When Sc₄HfZr₃N₈ [R3̄m, No. 166] is calculated with r2SCAN (remark: metallic, and in good metals electrons carry most of the heat), the B/G is 1.35, the speed of sound (longitudinal) is 8.45 km s⁻¹, the shear sound velocity is 5.16 km s⁻¹, the mean sound speed is 5.70 km s⁻¹, the θ_Debye is 748 K and the κ_min is 2.0 W m-1 K-1. We ran r2SCAN+U+rVV10 on tolbachite (copper(II) chloride) [C2/m, No. 12] and found that its energy above hull (E_hull) is 0.0 meV/atom and its calculated density is 3.52 g/cc. In experiments on CuCl2 (C2/m), the density is 3.386 g/cm³ (anhydrous). We ran r2SCAN+rVV10 on CaY4BiSe4 [I4/m] and found that its bulk elastic modulus is 72 GPa. We ran r2SCAN+rVV10 shifted to the HSE06 gap on GaAs (gallium arsenide) [P4₂/mnm, No. 136] and found that its theoretical absorption onset relative to the band gap is 0.21 eV, its direct absorption onset at α = 10 μm⁻¹ is 2.76 eV, its direct-transition absorption coefficient α(589 nm) is 5.3 per μm and its photovoltaic efficiency limit of a 0.5 μm film from direct optical transitions is 25.8 %. We ran r2SCAN on BiInSbO6 [P42nm] and found that its n(O 2p) per atom summed over filled states is 5.0 and its DOS-weighted average of E − EF over occupied O 2p states is -3.59 eV. When hexagonal YGaO₃ [P6₃cm, No. 185] is calculated with r2SCAN, the rms thermal displacement of Y atoms parallel to c at 298 K is 0.069 Å, the r.m.s. amplitude of thermal vibration of Y transverse to the c-axis at T = 298 K is 0.057 Å, the rms thermal displacement of Ga atoms parallel to c at 298 K is 0.053 Å, the r.m.s. amplitude of thermal vibration of Ga transverse to the c-axis at T = 298 K is 0.069 Å, the rms thermal displacement of O atoms parallel to c at 298 K is 0.067 Å and the r.m.s. amplitude of thermal vibration of O transverse to the c-axis at T = 298 K is 0.073 Å. When Bi₂Se₂S [Pnma, No. 62] is calculated with r2SCAN+rVV10, the B/G is 2.32, the speed of sound (longitudinal) is 2.75 km s⁻¹, the shear sound velocity is 1.44 km s⁻¹, the mean sound speed is 1.61 km s⁻¹, the θ_Debye is 159 K and the κ_min is 0.35 W m-1 K-1. We ran r2SCAN on AuSiP [R3m, No. 160] (remark: signs depend on the cell's orientation) and found that its piezoelectric polarisation per unit strain, e15 is -0.03 C/m2, its piezoelectric polarisation per unit strain, e22 is 0.09 C/m2, its piezoelectric polarisation per unit strain, e31 is -0.05 C/m2 and its piezoelectric polarisation per unit strain, e33 is 0.17 C/m2.